r2SCAN with HSE06 band edges predicts that Pr on Ga's site in Ga2GeSe [I-42d] has a zero phonon line (electron capture at charge +1) of 0.86 eV, a relaxation energy (electron capture at charge +1) of 0.30 eV, a mean phonon energy (electron capture at charge +1) of 17 meV, a lower bound on the Huang Rhys factor (electron capture at charge +1) of 17.6, a classical barrier to nonradiative capture (electron capture at charge +1) of 0.25 eV and an emission peak if radiative (electron capture at charge +1) of 0.55 eV.
r2SCAN+rVV10 predicts that Fe₄N(100) on a HfIr₃(100) substrate has a work of separation of 6.42 J/m², a shortest distance across of 2.54 Å and a contact potential of -1.09 eV.
PBEsol gives InCdSb [No. 186] a lowest optical phonon at the zone centre (negative if imaginary) of 44.21 cm⁻¹.
G0W0 from r2SCAN predicts that scandium sesquiselenide (Sc₂Se₃) [No. 70] (start: r²SCAN) has a least direct gap by G0W0 from r2SCAN of 1.95 eV and an excess of the least direct gap over the band gap by G0W0 from r2SCAN of 0.00 eV. Experimentally, it has a band gap of 2.13 eV.